At the DFT (PBE) level, tetragonal Nd2PdO4 (I4/mmm) shows a volume of the unit cell (Z = 2) of 201.4 Å³.

According to r²SCAN+rVV10, monoclinic Hg2Ga2Br7 (Cm) has a volume of the unit cell of 700.7 Å³ and a number of atoms in the cell of 22.

According to DFT (PBE), tetragonal Hf4Ni3As6P2 (P-4m2) has a volume of the unit cell of 246.8 Å³ and a number of atoms in the cell of 15.

At the PBE+D3(BJ) level, monoclinic As2Se3 (C2/m) shows a volume of the unit cell of 455.5 Å³, a number of formula units Z of 4 and a volume per atom of 22.78 Å³.

According to DFT (PBE), tetragonal Hf5Nb2Te4 (I4mm) has a volume of the unit cell (Z = 2) of 552.4 Å³ and a volume per atom of 25.11 Å³.

According to DFT (PBE), orthorhombic PdNi2 (Immm) has a volume of the unit cell (Z = 2) of 75.08 Å³.

According to r²SCAN+rVV10, rhombohedral BaZnSbI (R-3m) has a volume of the unit cell (hexagonal axes, 24 atoms) of 862.6 Å³ and a volume per atom of 35.94 Å³.

According to r²SCAN+rVV10, Cs2B12Cl12 (Fm-3) has a volume of the unit cell (Z = 4) of 2504 Å³.

At the EAM (force field) level, L10 FeNi (P4/mmm) shows a volume of the unit cell of 20.64 Å³ and a number of formula units Z of 1.

At the MACE-MPA-0 (machine-learned potential) level, gamma′-U2Mo shows a volume of the unit cell (Z = 2) of 114.8 Å³ and a volume per atom of 19.13 Å³.

According to r2SCAN meta-GGA, orthorhombic Mn2Pt5Ge (Pbam) has a volume of the unit cell of 239.2 Å³ and a number of formula units Z of 2.

At the r2SCAN meta-GGA level, orthorhombic Ca2TaN3 (Cmce) shows a volume of the unit cell of 749.3 Å³ and a number of atoms in the cell of 48.

According to PBE+U, triclinic SrMnV3O10 (P-1) has a volume of the unit cell (30 atoms) of 402.9 Å³ and a volume per atom of 13.43 Å³.

According to r²SCAN+rVV10, trigonal BiSbTe3 (P3m1) has a volume of the unit cell of 172.5 Å³ and a number of formula units Z of 1.

At the r²SCAN+rVV10 level, MgZn2S3 (Cmc21) shows a volume of the unit cell (24 atoms) of 488.9 Å³ and a volume per atom of 20.37 Å³.

According to r2SCAN meta-GGA, tetragonal Hf4AlP (I422) has a volume of the unit cell of 225.2 Å³, a number of formula units Z of 2 and a volume per atom of 18.77 Å³.

According to DFT (PBE), tetragonal Gd4MgZn (P4/mmm) has a volume of the unit cell of 170.9 Å³, a number of formula units Z of 1 and a volume per atom of 28.49 Å³.

According to DFT (PBEsol), cubic Mn2IrGe (F-43m) has a volume of the unit cell (16 atoms) of 200.6 Å³.

At the DFT (PBEsol) level, orthorhombic Fr3RbAg4 (Pmmm) shows a volume of the unit cell (Z = 1) of 319.5 Å³ and a volume per atom of 39.93 Å³.

According to DFT-LDA, monoclinic Ti2Br4ICl (Pm) has a volume of the unit cell (8 atoms) of 208.9 Å³.

According to DFT (PBE), orthorhombic ordered GeS1.5Te0.5 (Ima2) has a volume of the unit cell of 523.1 Å³ and a number of atoms in the cell of 24.

At the MACE-MPA-0 (machine-learned potential) level, CdPbSTe (R3m) shows a volume of the unit cell (hexagonal axes) of 334.6 Å³, a number of atoms in the cell of 12 and a volume per atom of 27.88 Å³.

According to r2SCAN meta-GGA, Na2BaP4O12 (P4/nbm) has a volume of the unit cell (Z = 2) of 514.9 Å³.

According to r²SCAN+rVV10, trigonal Ti2MoS2Se4 (P3m1) has a volume of the unit cell of 192.8 Å³ and a number of atoms in the cell of 9.